| crystal | symmetry | method | result |
|---|---|---|---|
| Cr-Co-Rh compound CrCo₂Rh | I4̄m2 | r2SCAN | V_zz at the Cr nucleus -1.14 ×10²¹ V/m²; EFG asymmetry parameter η at the Cr site 0.00; modulus of the chromium nuclear quadrupole coupling e²Qq/h 4.14 MHz; Cr NQR frequency ν_NQR (highest line) 2.07 MHz; V_zz at the Rh nucleus 3.75 ×10²¹ V/m²; EFG asymmetry parameter η at the Rh site 0.00 |
| RbAgIBr₆ | Imm2 | r²SCAN+rVV10 | V_zz at the Rb nucleus -1.02 ×10²¹ V/m²; EFG asymmetry parameter η at the Rb site 0.74; modulus of the rubidium nuclear quadrupole coupling e²Qq/h 3.30 MHz; Rb NQR frequency ν_NQR (highest line) 1.79 MHz; V_zz at the Ag nucleus 4.52 ×10²¹ V/m²; EFG asymmetry parameter η at the Ag site 0.04 |
| calcium silver rhodium fluoride CaAg₂RhF₈ | P2/m | r2SCAN | V_zz at the Rh nucleus -6.50 ×10²¹ V/m²; EFG asymmetry parameter η at the Rh site 0.19 |
| CdHf(BO3)2 | R-3 | r2SCAN | V_zz at the Cd nucleus -2.41 ×10²¹ V/m²; EFG asymmetry parameter η at the Cd site 0.00; V_zz at the Hf nucleus -7.67 ×10²¹ V/m²; EFG asymmetry parameter η at the Hf site 0.00; modulus of the hafnium nuclear quadrupole coupling e²Qq/h 625 MHz; Hf NQR frequency ν_NQR (highest line) 134 MHz |
| 3R-Lu₂CCl₂ | - | r²SCAN+rVV10 | V_zz at the Lu nucleus 3.19 ×10²¹ V/m²; EFG asymmetry parameter η at the Lu site 0.00; modulus of the lutetium nuclear quadrupole coupling e²Qq/h 269 MHz; Lu NQR frequency ν_NQR (highest line) 57.7 MHz; V_zz at the C nucleus 0.136 ×10²¹ V/m²; EFG asymmetry parameter η at the C site 0.00 |
| Rh2IrPt | Pmmm | r2SCAN | V_zz at the Rh nucleus 0.35 ×10²¹ V/m²; EFG asymmetry parameter η at the Rh site 0.52 |
| Hf-Al compound Hf₅Al₃ | P6₃/mcm | r2SCAN | V_zz at the Al nucleus 1.76 ×10²¹ V/m²; EFG asymmetry parameter η at the Al site 0.07; modulus of the aluminum nuclear quadrupole coupling e²Qq/h 6.24 MHz; Al NQR frequency ν_NQR (highest line) 1.87 MHz |
| calcium tin antimonide CaSn₂Sb₂ | R3̄m | r²SCAN+rVV10 | V_zz at the Sb nucleus -6.58 ×10²¹ V/m²; EFG asymmetry parameter η at the Sb site 0.00; modulus of the antimony nuclear quadrupole coupling e²Qq/h 86.4 MHz; Sb NQR frequency ν_NQR (highest line) 25.9 MHz |
| francium potassium manganese fluoride Fr₂KMn₂F₇ | I4/mmm | r²SCAN+U | V_zz at the Mn nucleus -2.29 ×10²¹ V/m²; EFG asymmetry parameter η at the Mn site 0.00; modulus of the manganese nuclear quadrupole coupling e²Qq/h 18.2 MHz; Mn NQR frequency ν_NQR (highest line) 5.47 MHz |
| BaAg2P4 | Fddd | r2SCAN | V_zz at the P nucleus -10.4 ×10²¹ V/m²; EFG asymmetry parameter η at the P site 0.61 |
| mercury thallium oxide Hg₃Tl₄O₂ | C2/m | r²SCAN+rVV10 | V_zz at the O nucleus 2.43 ×10²¹ V/m²; EFG asymmetry parameter η at the O site 0.51; modulus of the oxygen nuclear quadrupole coupling e²Qq/h 1.50 MHz; O NQR frequency ν_NQR (highest line) 0.431 MHz |
| C₉H₁₄N₄NiS₄ | P1̄ | r²SCAN+rVV10 | V_zz at the Ni nucleus -14.2 ×10²¹ V/m²; EFG asymmetry parameter η at the Ni site 0.03; modulus of the nickel nuclear quadrupole coupling e²Qq/h 55.5 MHz; Ni NQR frequency ν_NQR (highest line) 27.8 MHz |